Q: What does r2SCAN+rVV10 give for K2BiHCl6 (P1)?
A: The cell volume is 280.7 Å³, the number of atoms in the cell is 10 and the volume per atom is 28.07 Å³.

Task: estimate the PBEsol result for Mg2Ag4Si2Se5S3 (P1, No. 1).
Answer: cell volume 368.8 Å³ and number of formula units Z 1